Calculated properties

tetragonal Ta<sub>4</sub>AlSn (I422) | r2SCAN+SOC | conventional cell volume: 218.6 Å³ | number of formula units Z: 2